Simulation summary

Cu2Al2Te3S in C2 was studied in full matrix elements in PBEsol, on HSE06's bands, where its μ_h from full matrix elements equals 280 cm²/Vs.